Computed values

Compound; Symmetry; Functional; Result
LaPtGe2Al; I4mm; r2SCAN+SOC; "unit cell volume 201.3 Å³; number of atoms in the cell 10"
titanium(IV) oxide; Fd-3m; PBE; "conventional cell volume 588.6 Å³; number of atoms in the cell 24; volume per atom 24.52 Å³"
GaV4S8; F-43m; r²SCAN; conventional cell volume (Z = 4) 913.6 Å³
Ta2ZnN4; Fd-3m; MACE-MPA-0 (machine-learned potential); "conventional cell volume (56 atoms) 672.8 Å³; volume per atom 12.01 Å³"
Ni8Pt2Ge; C2/m; r²SCAN; "volume of the unit cell 257.2 Å³; number of formula units Z 2"
RuMo4Nb5; P4/mmm; PET-MAD-S 1.6 (machine-learned potential); "unit-cell volume 166.4 Å³; number of formula units Z 1; volume per atom 16.64 Å³"
Hf3S5Te; Cm; PBE+D3(BJ); "unit cell volume (Z = 2) 416.2 Å³; volume per atom 23.12 Å³"
CuSbSe; Pnma; MACE-MPA-0 (machine-learned potential); unit-cell volume (12 atoms) 309.0 Å³
In4SbAs2P; P-42m; PET-OMat-S (machine-learned potential); "unit cell volume 244.0 Å³; number of atoms in the cell 8"
Ru4MoSc3; P4/mmm; SOGGA; "cell volume V 123.3 Å³; number of formula units Z 1"
AgNa2RbSO; Pmn21; PBEsol; "unit cell volume 286.2 Å³; number of atoms in the cell 12"
Au2BaF12; P-4m2; HSE06+D3; "volume of the unit cell (Z = 1) 266.8 Å³; volume per atom 17.78 Å³"
Mn2Rb3Cl4F3; Imm2; r2SCAN+U; "conventional cell volume 558.5 Å³; number of formula units Z 2"
HgCdMgS3; Cm; r²SCAN; unit cell volume (Z = 2) 295.4 Å³
NaC2O2; C2/m; PBEsol; cell volume (20 atoms) 257.0 Å³
WNbSrO6; Amm2; r²SCAN; "cell volume 1201 Å³; number of formula units Z 10"
InBa3O; Pm-3m; r²SCAN; "unit cell volume (5 atoms) 166.4 Å³; volume per atom 33.29 Å³"
tungsten(VI) sulfide; P6/mmm; PBEsol; conventional cell volume (Z = 3) 327.2 Å³
vanadium aluminium carbide MAX phase; -; rVV10; "cell volume V 96.72 Å³; number of formula units Z 2"
AlAgScLi; I-4m2; MACE-MPA-0 (machine-learned potential); unit cell volume (8 atoms) 137.5 Å³
Zn27O26S; F-43m; HSE06; "unit cell volume 2629 Å³; number of formula units Z 4; volume per atom 12.17 Å³"
Ga2InZnBa; Imm2; vdW-DF-cx; cell volume (Z = 2) 237.2 Å³
perovskite gadolinium scandium oxide; -; rev-vdW-DF2; unit cell volume (20 atoms) 250.6 Å³
ZnCs2SiTe4; C222; r²SCAN; "unit cell volume 578.7 Å³; number of atoms in the cell 16; volume per atom 36.17 Å³"
monoclinic ferrocene (C10H10Fe); -; r2SCAN+D3(BJ); unit-cell volume (42 atoms) 371.5 Å³
Al3Ni2Ru4Ti3; P-3m1; MACE-MPA-0 (machine-learned potential); "conventional cell volume 165.5 Å³; number of formula units Z 1"
TiTaSi4; C2/m; MACE-MPA-0 (machine-learned potential); "volume of the unit cell 347.1 Å³; number of atoms in the cell 24"
Ir2RhO6; P321; r²SCAN; "unit cell volume 280.0 Å³; number of formula units Z 3; volume per atom 10.37 Å³"
BaSrGa2Ge2; P4mm; r²SCAN; "unit cell volume 165.0 Å³; number of formula units Z 1; volume per atom 27.50 Å³"
Ga3Ca2Ge; Cm; r2SCAN-L; "cell volume V 254.4 Å³; number of atoms in the cell 12; volume per atom 21.20 Å³"
Mg2NiP2; C2/m; r2SCAN+rVV10; unit-cell volume (Z = 4) 305.2 Å³
SnRb2ClBr5; I4mm; HSE06; "cell volume V 633.3 Å³; number of formula units Z 2"